First-principles data

At the r²SCAN+rVV10 level, BiMnSe2Br (space group Pnma) shows an elastic constant (C11) of 65.9 GPa, an elastic constant (C12) of 30.0 GPa, an elastic constant (C13) of 25.6 GPa, an elastic constant (C22) of 82.7 GPa, an elastic constant (C23) of 28.0 GPa and an elastic constant (C33) of 57.2 GPa. According to r²SCAN, Bi4MgO8 (space group P-1) has an elastic constant (C11) of 143 GPa, an elastic constant (C12) of 67.8 GPa, an elastic constant (C13) of 65.2 GPa, an elastic constant (C22) of 168 GPa, an elastic constant (C23) of 60.9 GPa and an elastic constant (C33) of 175 GPa.